Calculated properties

When cubic BAs (F-43m) is calculated with GFN1-xTB (tight binding), the unit-cell volume is 104.4 Å³ and the number of formula units Z is 4.

We ran DFT-r2SCAN on NbBiPb₂O₆ (C2/m) and found that its cell volume is 301.0 Å³ and its number of formula units Z is 2.

When ZnMgO₂ (Cm) is calculated with rigid-ion Morse (force field), the volume of the unit cell is 284.3 Å³ and the number of atoms in the cell is 24.

When rock-salt NaF (Fm-3m) is calculated with DFT-PBEsol, the unit cell volume is 99.18 Å³ and the number of formula units Z is 4.

When LaKTe₂ (P6₃/mmc) is calculated with DFT-PBE, the volume of the unit cell is 318.6 Å³ and the number of atoms in the cell is 8.

When La4P2Te3 (P-6m2) is calculated with DFT-PBE, the unit cell volume (9 atoms) is 321.5 Å³.

We ran DFT-r2SCAN on Ba3Pt8Tl (R3m) and found that its volume of the conventional unit cell (hexagonal axes) is 743.4 Å³, its number of atoms in the cell is 36 and its volume per atom is 20.65 Å³.

When LiCo₂Zr₂ (Immm) is calculated with DFT-r2SCAN, the volume of the conventional unit cell is 155.8 Å³ and the number of formula units Z is 2.

When W₂VB₂ (P4/mbm) is calculated with DFT-r2SCAN, the unit cell volume is 108.1 Å³, the number of formula units Z is 2 and the volume per atom is 10.81 Å³.

When Mo₄TaSc (C2/m) is calculated with DFT-r2SCAN, the unit-cell volume is 201.2 Å³, the number of formula units Z is 2 and the volume per atom is 16.76 Å³.

When IrScO₄ (P2₁/c) is calculated with SevenNet-0 (machine-learned potential), the volume of the conventional unit cell is 276.5 Å³ and the number of formula units Z is 4.

We ran DFT-PBEsol on PbAg₂SrCl₆ (R-3) and found that its unit cell volume (hexagonal axes) is 846.2 Å³, its number of formula units Z is 3 and its volume per atom is 28.21 Å³.

When InCu₂Ag (P-6m2) is calculated with rev-vdW-DF2, the unit-cell volume (4 atoms) is 73.30 Å³.

When CoLiNaO₃ (C2/c) is calculated with r2SCAN+U, the unit cell volume is 248.2 Å³ and the number of formula units Z is 4.

When CuAg₂W (P4/mmm) is calculated with DFT-r2SCAN, the unit-cell volume (Z = 1) is 61.24 Å³.

When BaSb (C2/m) is calculated with PET-MAD-S 1.6 (machine-learned potential), the unit cell volume is 319.6 Å³ and the number of atoms in the cell is 8.